Simulation summary

At the r²SCAN level, Ba3LaTa3O12 [R3m] shows a calculated dE_g^dir/d ln V of -1.30 eV and a B of 135 GPa.

At the r²SCAN level, CdZrF6 [Fm-3m] shows a calculated dE_g^dir/d ln V of -7.25 eV and a B of 74.6 GPa.

At the r²SCAN+rVV10 level, SiNF [Pmn2_1] shows a calculated dE_g^dir/d ln V of -0.92 eV and a B of 47.8 GPa.

At the r²SCAN+U level, GaCr(BO3)2 [R-3] shows a calculated dE_g^dir/d ln V of -4.45 eV, a normalized volume derivative of the magnetic moment, (V/M)(dM/dV) of 0.14 and a B of 208 GPa.